According to LDA, orthorhombic ordered Zr0.5Ti0.5Si2 (space group #59) has a cell volume of 178.0 Å³ and a number of atoms in the cell of 12.